Compound	Symmetry	Theory	Magnetic moment per formula unit [μB]
IrFe2MnO6	#1	HSE	4.0
Gd2CF2	#164	r²SCAN	0.00